When free carriers (electrons) in SnHgBa (P6_3/mmc, No. 194) is calculated with r2SCAN with spin–orbit coupling (remark: The undoped crystal's own electrons and holes change the coefficient by 10 μV/K or more up to 10²⁰ per cm³ at 300 K, up to 10²⁰ at 600 K and up to 10²¹ at 900 K, and the second set's often at heavier doping and lower temperature too. Those values hang on the overlap, and on giving electrons and holes the same relaxation time. r2SCAN can close a real gap), the Seebeck coefficient at 600 K (doping 1e+18 per cm³) is -20 μV/K, the Seebeck coefficient at 600 K (doping 1e+19 per cm³) is -22 μV/K, the Seebeck coefficient at 600 K (doping 1e+20 per cm³) is -43 μV/K and the Seebeck coefficient at 600 K (doping 1e+21 per cm³) is -90 μV/K.

When holes in VAs2 (C2/m) is calculated with r2SCAN with spin–orbit coupling (remark: The undoped crystal's own electrons and holes change the coefficient by 10 μV/K or more up to 10²¹ per cm³ at 300 K, up to 10²¹ at 600 K and up to 10²¹ at 900 K, and the second set's often at heavier doping and lower temperature too. Those values, of which some even have their sign reversed, hang on the overlap, and on giving electrons and holes the same relaxation time. r2SCAN can close a real gap. HSE06 gives these bands no gap), the Seebeck coefficient at 600 K (doping 1e+18 per cm³) is -27 μV/K, the Seebeck coefficient at 600 K (doping 1e+19 per cm³) is -26 μV/K, the Seebeck coefficient at 600 K (doping 1e+20 per cm³) is -19 μV/K and the Seebeck coefficient at 600 K (doping 1e+21 per cm³) is 49 μV/K.

When hole transport in nordenskiöldine (CaSnB2O6) is calculated with r2SCAN with spin–orbit coupling, the Seebeck coefficient at 600 K (doping 1e+18 per cm³) is 838 μV/K, the Seebeck coefficient at 600 K (doping 1e+19 per cm³) is 640 μV/K, the Seebeck coefficient at 600 K (doping 1e+20 per cm³) is 441 μV/K and the Seebeck coefficient at 600 K (doping 1e+21 per cm³) is 245 μV/K.

We ran r2SCAN with spin–orbit coupling on holes in 15R-ZnS (R3m) and found that its Seebeck coefficient at 600 K (doping 1e+18 per cm³) is 661 μV/K, its Seebeck coefficient at 600 K (doping 1e+19 per cm³) is 463 μV/K, its Seebeck coefficient at 600 K (doping 1e+20 per cm³) is 271 μV/K and its Seebeck coefficient at 600 K (doping 1e+21 per cm³) is 110 μV/K.

When free carriers (electrons) in MgGe2Se3 (Immm, No. 71) is calculated with r2SCAN with spin–orbit coupling (remark: The undoped crystal's own electrons and holes change the coefficient by 10 μV/K or more up to 10¹⁹ per cm³ at 900 K, and the second set's often at heavier doping and lower temperature too. Those values hang on the gap, and on giving electrons and holes the same relaxation time. r2SCAN usually makes a gap too narrow. HSE06 gives these bands a gap of 0.88 eV), the Seebeck coefficient at 600 K (doping 1e+18 per cm³) is -611 μV/K, the Seebeck coefficient at 600 K (doping 1e+19 per cm³) is -419 μV/K, the Seebeck coefficient at 600 K (doping 1e+20 per cm³) is -236 μV/K and the Seebeck coefficient at 600 K (doping 1e+21 per cm³) is -96 μV/K.

We ran HSE06 with spin–orbit coupling on hole transport in beta-tin(II) fluoride (P2_12_12_1, No. 19) and found that its Seebeck coefficient at 600 K (doping 1e+18 per cm³) is 620 μV/K, its Seebeck coefficient at 600 K (doping 1e+19 per cm³) is 422 μV/K, its Seebeck coefficient at 600 K (doping 1e+20 per cm³) is 231 μV/K and its Seebeck coefficient at 600 K (doping 1e+21 per cm³) is 80 μV/K.

We ran HSE06 with spin–orbit coupling on hole transport in Rh2BaGe2 (I4/mmm, No. 139) and found that its Seebeck coefficient at 600 K (doping 1e+18 per cm³) is 2 μV/K, its Seebeck coefficient at 600 K (doping 1e+19 per cm³) is 2 μV/K, its Seebeck coefficient at 600 K (doping 1e+20 per cm³) is 2 μV/K and its Seebeck coefficient at 600 K (doping 1e+21 per cm³) is 3 μV/K.

When hole transport in Cd2SrAs2 (P-3m1, No. 164) is calculated with HSE06 with spin–orbit coupling, the Seebeck coefficient at 600 K (doping 1e+18 per cm³) is 512 μV/K, the Seebeck coefficient at 600 K (doping 1e+19 per cm³) is 321 μV/K, the Seebeck coefficient at 600 K (doping 1e+20 per cm³) is 158 μV/K and the Seebeck coefficient at 600 K (doping 1e+21 per cm³) is 63 μV/K.

We ran r2SCAN with spin–orbit coupling on hole transport in Ga7Te10 (R32, No. 155) (remark: The undoped crystal's own electrons and holes change the coefficient by 10 μV/K or more up to 10¹⁹ per cm³ at 900 K, and the second set's often at heavier doping and lower temperature too. Those values hang on the gap, and on giving electrons and holes the same relaxation time. r2SCAN usually makes a gap too narrow. In the DFT code and without spin-orbit coupling, HSE06 gives these bands a gap of 1.58 eV) and found that its Seebeck coefficient at 600 K (doping 1e+18 per cm³) is 645 μV/K, its Seebeck coefficient at 600 K (doping 1e+19 per cm³) is 448 μV/K, its Seebeck coefficient at 600 K (doping 1e+20 per cm³) is 249 μV/K and its Seebeck coefficient at 600 K (doping 1e+21 per cm³) is 51 μV/K.

When electrons in CaZn2Sb2 (P-3m1) is calculated with HSE06 with spin–orbit coupling, the Seebeck coefficient at 600 K (doping 1e+18 per cm³) is -239 μV/K, the Seebeck coefficient at 600 K (doping 1e+19 per cm³) is -340 μV/K, the Seebeck coefficient at 600 K (doping 1e+20 per cm³) is -180 μV/K and the Seebeck coefficient at 600 K (doping 1e+21 per cm³) is -53 μV/K.

We ran HSE on electrons in TbP (Fm-3m) and found that its Seebeck coefficient at 600 K (doping 1e+18 per cm³) is -10 μV/K, its Seebeck coefficient at 600 K (doping 1e+19 per cm³) is -10 μV/K, its Seebeck coefficient at 600 K (doping 1e+20 per cm³) is -13 μV/K and its Seebeck coefficient at 600 K (doping 1e+21 per cm³) is -30 μV/K.

When hole transport in SrO2 (strontium dioxide) (Pnma, No. 62) is calculated with HSE06 with spin–orbit coupling, the Seebeck coefficient at 600 K (doping 1e+18 per cm³) is 793 μV/K, the Seebeck coefficient at 600 K (doping 1e+19 per cm³) is 595 μV/K, the Seebeck coefficient at 600 K (doping 1e+20 per cm³) is 399 μV/K and the Seebeck coefficient at 600 K (doping 1e+21 per cm³) is 219 μV/K.

When free carriers (electrons) in SrBaAs2 (P-62m, No. 189) is calculated with r2SCAN with spin–orbit coupling (remark: The undoped crystal's own electrons and holes change the coefficient by 10 μV/K or more up to 10¹⁸ per cm³ at 600 K and up to 10¹⁹ at 900 K, and the second set's often at heavier doping and lower temperature too. Those values hang on the gap, and on giving electrons and holes the same relaxation time. r2SCAN usually makes a gap too narrow. HSE06 gives these bands a gap of 0.82 eV), the Seebeck coefficient at 600 K (doping 1e+18 per cm³) is -534 μV/K, the Seebeck coefficient at 600 K (doping 1e+19 per cm³) is -406 μV/K, the Seebeck coefficient at 600 K (doping 1e+20 per cm³) is -232 μV/K and the Seebeck coefficient at 600 K (doping 1e+21 per cm³) is -78 μV/K.

We ran HSE06 with spin–orbit coupling on electrons in NH4Be2(BO3)F2 (R3) and found that its Seebeck coefficient at 600 K (doping 1e+18 per cm³) is -513 μV/K, its Seebeck coefficient at 600 K (doping 1e+19 per cm³) is -316 μV/K and its Seebeck coefficient at 600 K (doping 1e+20 per cm³) is -138 μV/K.

When holes in LaBiOSe2 (P4/nmm) is calculated with r2SCAN with spin–orbit coupling (remark: The undoped crystal's own electrons and holes change the coefficient by 10 μV/K or more up to 10¹⁹ per cm³ at 600 K and up to 10²⁰ at 900 K, and the second set's often at heavier doping and lower temperature too. Those values, of which some even have their sign reversed, hang on the gap, and on giving electrons and holes the same relaxation time. r2SCAN usually makes a gap too narrow. HSE06 gives these bands a gap of 0.44 eV), the Seebeck coefficient at 600 K (doping 1e+18 per cm³) is -83 μV/K, the Seebeck coefficient at 600 K (doping 1e+19 per cm³) is 259 μV/K, the Seebeck coefficient at 600 K (doping 1e+20 per cm³) is 189 μV/K and the Seebeck coefficient at 600 K (doping 1e+21 per cm³) is 94 μV/K.

We ran r2SCAN with spin–orbit coupling on free carriers (electrons) in minrecordite (CaZnC2O6) and found that its Seebeck coefficient at 600 K (doping 1e+18 per cm³) is -599 μV/K, its Seebeck coefficient at 600 K (doping 1e+19 per cm³) is -401 μV/K, its Seebeck coefficient at 600 K (doping 1e+20 per cm³) is -211 μV/K and its Seebeck coefficient at 600 K (doping 1e+21 per cm³) is -67 μV/K.